Simulation summary

| Crystal | Space group | Theory | Plasma frequency [eV] | Rms Fermi velocity [×10⁵ m/s] | Resistivity times mean free path [×10⁻¹⁶ Ω m²] | Lowest plasma frequency [eV] | Highest plasma frequency [eV] | Resistivity times mean free path along best axis [×10⁻¹⁶ Ω m²] |
|---|---|---|---|---|---|---|---|---|
| Sc8Fe2Zn | Imm2 | DFT (r2SCAN) | 1.33 | 1.48 | 43.1 | 1.04 | 1.70 | 26.5 |